Calculated properties

According to DFT (r2SCAN), Li2CaCeF8 (I-4) has an elastic constant (C16) of 10.7 GPa.

According to r2SCAN with HSE06 band edges, indium incorporated on the cadmium sublattice in monoclinic Cd2P6O17 (P2_1/c) (remark: By its imaginary polar vibration the perfect crystal would distort at 0 K, and these numbers are for the undistorted form) has a zero phonon line (hole capture at charge -1) of 4.77 eV, a relaxation energy (hole capture at charge -1) of 1.61 eV, a mean phonon energy (hole capture at charge -1) of 61 meV, a classical barrier to nonradiative capture (hole capture at charge -1) of 1.55 eV, an emission peak if radiative (hole capture at charge -1) of 3.16 eV and an emission width at 300 K (hole capture at charge -1) of 0.81 eV.

According to DFT (r2SCAN), monoclinic Mg2Au3Ga2 (C2/m) has an electrons per atom (filled shells, Au 5d) of 9.7, a band centre from the Fermi level (filled shells, Au 5d) of -5.21 eV, an electrons per atom (filled shells, Ga 4s) of 1.5, a band centre from the Fermi level (filled shells, Ga 4s) of -6.27 eV, an electrons per atom (filled shells, Ga 4p) of 2.6 and a band centre from the Fermi level (filled shells, Ga 4p) of -3.60 eV.

At the PET-MAD-S 1.6 (machine-learned potential) level, AgHg2InS4 (I-42m) (+3% uniaxial strain along [001]) shows a lowest optical phonon at the zone centre (negative if imaginary) of 16.59 cm⁻¹.

At the DFT (r2SCAN) level, tetragonal TiNi3Al2 (P4/mmm) shows an interband ε2 (0.5 eV) of 54, an interband ε2 (0.75 eV) of 43, an interband ε2 (1 eV) of 23, an interband ε2 (1.25 eV) of 13, an interband ε2 (1.5 eV) of 10 and an interband ε2 (2 eV) of 9.5.

According to SevenNet-l3i5 (machine-learned potential), rhombohedral Mg2Co3Ga (R-3m) (+2% (0001) biaxial strain) has an energy relative to the unstrained cell of 5.802 meV/atom and a mean in-plane stress, positive in tension of 3.240 GPa.

According to DFT (r2SCAN), NiRhCu (P3m1) has a formation energy of 0.06 eV/atom.

At the DFT (r2SCAN) level, VSe (P63/mmc) shows a distance to the next valence band of its spin of 0.00 eV.

At the hybrid DFT (HSE06) level, Rb2BiTeO6 (R-3m) shows a calculated band gap with spin-orbit coupling of 0.00 eV.

At the DFT (r2SCAN) level, UZrS3 (Pnma) shows a states at the Fermi level of 0.38 per eV per atom.

At the r2SCAN+rVV10 with HSE06 band edges level, P63/mmc Sr(0001) on Fm-3m BaF2(111) (remark: this method failed a lab check: a barrier's change between two metals on one substrate) shows an electron barrier of 1.05 eV and a hole barrier of 7.79 eV.

At the HSE06 with spin–orbit coupling level, electron transport in tetragonal ordered Sr0.5Ca0.5O (P4/mmm) shows a Seebeck coefficient at 600 K (doping 1e+18 per cm³) of -612 μV/K, a Seebeck coefficient at 600 K (doping 1e+19 per cm³) of -414 μV/K, a Seebeck coefficient at 600 K (doping 1e+20 per cm³) of -222 μV/K and a Seebeck coefficient at 600 K (doping 1e+21 per cm³) of -73 μV/K.

According to revPBE+D3, rock-salt AgCl has a static dielectric constant of 11.1. Measurements on AgCl (Fm-3m) find a static permittivity of 11.15 (298 K).

At the DFT (r2SCAN) level, calcium incorporated on the cobalt sublattice in Heusler MnCo2Si (1 in every 16 substituted) shows a lattice constant a of 5.663 Å, a mean distance from the doped site to its 8 nearest neighbours of 2.589 Å and a change in volume per atom of 4.321 %.

According to DFT (r2SCAN), Nb2Mn3Ni (P63/mmc) has a volume of 14.2 Å³/atom.

According to DFT (r2SCAN), La3AlSn2 (Pnma) has a states at the Fermi level per eV per atom of its element (La 5d) of 0.76, a states at the Fermi level per eV per atom of its element (La 4f) of 0.051, a states at the Fermi level per eV per atom of its element (Al 3p) of 0.18, a states at the Fermi level per eV per atom of its element (Sn 5s) of 0.011 and a states at the Fermi level per eV per atom of its element (Sn 5p) of 0.15.

According to DFT (r2SCAN), orthorhombic Tl2Ag2GeTe4 (Fmm2) has a volume of 30.7 Å³/atom.

According to HSE06 with spin–orbit coupling, electron transport in orthorhombic Zr2O(PO4)2 (Cmce) has a highest power factor over relaxation time (300 K) of 19 ×10¹⁰ W/(m K² s), a highest power factor over relaxation time (600 K) of 27 ×10¹⁰ W/(m K² s) and a highest power factor over relaxation time (900 K) of 27 ×10¹⁰ W/(m K² s).

According to r2SCAN+U shifted to the HSE06 gap, monoclinic MgVSi2O6 (C2/c) has an onset of direct absorption at 1 per μm of 4.17 eV, a calculated onset above band gap of 0.62 eV, an onset of direct absorption at 10 per μm of 7.48 eV, a direct absorption at 589 nm of 0.00 per μm and an efficiency of an ideal solar cell 0.5 μm thick by direct absorption of 0.1 %.

At the DFT (r2SCAN) level, orthorhombic La2Ni3Si6 (Cmmm) shows a states at the Fermi level of 0.27 per eV per atom.

According to revTPSS, FeNi2Co9N3 (P-3m1) has a density of states within about 0.4 eV of the Fermi level of 1.040 states/eV per atom, a spin polarisation near the Fermi level of -71.07 % and a largest spin moment on one atom of 3.068 μB.

At the PET-MAD-S 1.6 (machine-learned potential) level, tetragonal CsZnTlH4 (I4mm) (remark: without LO-TO splitting) shows a highest zone-center phonon frequency of 1496 cm-1.

According to TASK, SiGeO4 (I-4) (1 + 1 superlattice) has a calculated band gap of 7.15 eV.

At the r2SCAN shifted to the HSE06 gap level, Hf2SnF11 (Ibam) shows a refractive index at long wavelengths of 1.77, an electronic permittivity of 3.12, a refractive index at 589 nm of 1.21, a birefringence at long wavelengths of 0.085, a birefringence at 589 nm of 0.233 and an onset of direct absorption at 1 per μm of 1.63 eV.

According to DFT (r2SCAN), Ta3Co20B6 (Fm-3m) has a nearest neighbours (Co–B) of 2.08 Å and a nearest neighbours (Ta–Co) of 2.44 Å.

At the r2SCAN+rVV10 level, rhombohedral InGe6Se8 (R-3) shows an interband ε2 (3 eV) of 11 and an interband ε2 (5 eV) of 11.

According to r2SCAN+rVV10, triclinic C12H32N2O20P4Sn6 (P-1) has an electrons per atom (filled shells, O 2p) of 5.0 and a band centre from the valence band top (filled shells, O 2p) of -3.79 eV.

According to r2SCAN+rVV10, C18H15ClN4O2 (P-1) has a mean electron effective mass of 3.20 m_e.

At the DFT (r2SCAN) level, K2PaSbO6 (P4/mmm) shows a calculated band gap of 2.97 eV.

At the PBEsol with spin–orbit coupling level, monoclinic Ni3Sn4 (C2/m) shows a plasma energy of 4.9 eV, a root mean square Fermi speed of 0.64 ×10⁶ m/s, a states of both spins at Fermi level of 0.38 per eV per atom, an electron phonon coupling lambda of 0.25, a transport electron phonon coupling of 0.26 and a phonon energy below which half of the transport coupling lies of 15 meV.

At the DFT (r2SCAN) level, rhombohedral Y2InN (R-3m) shows a field gradient Vzz (N) of 0.11 ×10²¹ V/m², a field gradient's asymmetry (N) of 0.00, a quadrupole coupling size (N) of 0.054 MHz and a highest NQR line (N) of 0.041 MHz.

According to DFT (r2SCAN), Ca5Ni17Ge8 (Amm2) has a plasma frequency of 2.44 eV, a rms Fermi velocity of 2.48 ×10⁵ m/s, a resistivity times mean free path of 22.5 ×10⁻¹⁶ Ω m², a lowest plasma frequency of 1.50 eV, a highest plasma frequency of 3.23 eV and a resistivity times mean free path along best axis of 12.9 ×10⁻¹⁶ Ω m².